Q: What does HSE06 give for triclinic Ba3PdV4P8O32 (space group P1)?
A: The heat of formation is -2.53 eV/atom.

Q: What does r2SCAN give for cubic Al16Co7Zr6 (space group Fm-3m)?
A: The heat of formation is -0.57 eV/atom.

Task: estimate the rev-vdW-DF2 result for Co2ZnGa4Ge (space group Pm).
Answer: heat of formation -0.20 eV/atom

Q: What does r²SCAN+rVV10 give for orthorhombic VFeK2S4 (space group Fddd)?
A: The heat of formation is -1.24 eV/atom.

Task: estimate the r2SCAN result for hexagonal Ti4GeN3 (space group P63/mmc).
Answer: heat of formation -1.62 eV/atom

Q: What does r2SCAN give for SrPdIn2Ge (space group I4mm)?
A: The heat of formation is -0.63 eV/atom.

Task: estimate the HSE06 result for trigonal NiPt2Zr3Si3 (space group P3m1) (remark: doubtful: it includes the strain energy of another functional's geometry).
Answer: heat of formation -1.10 eV/atom

Q: What does r2SCAN give for SrFePdAs2 (space group I-4m2)?
A: The heat of formation is -0.70 eV/atom.

Task: estimate the r2SCAN result for Ba2SiS8O28 (space group P21/c).
Answer: heat of formation -1.73 eV/atom

Q: What does r2SCAN give for orthorhombic AlIn5Zr6 (space group Immm)?
A: The heat of formation is -0.44 eV/atom.

Q: What does PBEsol give for orthorhombic InMg2PN4 (space group Pmn21)?
A: The heat of formation is -0.77 eV/atom.

Q: What does HSE06 give for Co2Pt2Cu3 (space group I4mm) (remark: doubtful: it includes the strain energy of another functional's geometry)?
A: The heat of formation is -0.19 eV/atom.

Q: What does SG4 give for a 2D sheet of monoclinic Sn2TaS2Se4 (space group C2/m) (1L) (remark: doubtful: it includes the strain energy of another functional's geometry)?
A: The heat of formation is -0.50 eV/atom.

Task: estimate the SevenNet-l3i5 (machine-learned potential) result for Sc2InAl3N6 (space group Pm).
Answer: heat of formation -1.12 eV/atom

Q: What does r2SCAN give for trigonal Ga2CeH2 (space group P-3m1)?
A: The heat of formation is -0.54 eV/atom.

Task: estimate the r2SCAN result for monoclinic Ga4Fe2Zr3 (space group C2/m).
Answer: heat of formation -0.46 eV/atom